Calculated properties

Formula  Space group  Case  Method  γel [mJ/(mol K²)]  measured
MnAl  Pm-3m, #221  -1.5% axial strain in the [111] direction  PBEsol+DMFT  42.46  -
Ti3Rh  Pm-3n, #223  -  PBEsol+DMFT  18.732  -
MgTiAu4  Cmmm  (010) surface, 4.3 Å film  PBEsol+DMFT  37.218  -
Mn4Cr3Ru  Pmmm  -  PBEsol+DMFT  64.840  -
Ni8Te(001) surface  I4/mmm, #139  5.4 Å thick film  PBEsol+DMFT  214.38  -
VTaMnGe  F-43m, #216  same cell size and shape as VCrMnGe  PBEsol+DMFT  13.236  -
FeCo8  I4/mmm, #139  -2% axial strain in the [110] direction  PBEsol+DMFT  103.32  -
TiNbCr4  F-43m, #216  -  PBEsol+DMFT  10.680  -
HfRuRhIn  F-43m  -  PBEsol+DMFT  1.032  -
Pt2Pd3  I4/mmm  -  PBEsol+DMFT  22.100  -
NbCu3  Fm-3m, #225  -  PBEsol+DMFT  3.736  -
Pt2Ni2CuRu3  Fmmm, #69  biaxial ε∥ = +1%, (001) plane  PBEsol+DMFT  44.792  -
NiAgCuAl5  P3m1, #156  -  PBEsol+DMFT  5.536  -
LuNiAl2(001) surface  Cmcm, #63  6.8 Å thick film  PBEsol+DMFT  7.764  -
YTi3N4  P6_3/mmc, #194  same cell size and shape as YHf3N4  PBEsol+DMFT  11.704  -
D019 Ni3In(10-10) surface  -  4.6 Å thick film  PBEsol+DMFT  37.836  -
CdPd5Zn2  P4/mmm, #123  -  PBEsol+DMFT  6.088  -
PtCo2Pd  P3m1, #156  same cell size and shape as FeCo2Pd  PBEsol+DMFT  56.36  -
Y2Co5As2  P4/mmm, #123  -  PBEsol+DMFT  31.797  -
NbTe2  P-6m2, #187  -  PBEsol+DMFT  9.201  NbTe2 (C2/m): Sommerfeld coefficient 3 mJ/(mol K²)
ScIrCoAl  F-43m  -  PBEsol+DMFT  1.368  -
Mn2C  I4/mcm, #140  -  PBEsol+DMFT  26.121  -
MoS2  C2/m, #12  -  PBEsol+DMFT  2.754  -
ScTiO(110) surface  P4/nmm, #129  6.6 Å thick film  PBEsol+DMFT  8.133  -